Computed values

| formula | space group | functional | result |
|---|---|---|---|
| Na4Sc3VTe8 | R-3m, No. 166 | r²SCAN+rVV10 | magnitude of the V quadrupole coupling constant 4.32 MHz; highest zero-field quadrupole resonance frequency of the V nuclei 0.926 MHz |
| GdCoSi | P4/nmm | r²SCAN | magnitude of the Co quadrupole coupling constant 51.4 MHz; highest zero-field quadrupole resonance frequency of the Co nuclei 11.0 MHz; silicon electric field gradient (V_zz) 0.52 ×10²¹ V/m²; (V_xx − V_yy)/V_zz at the Si site 0.00 |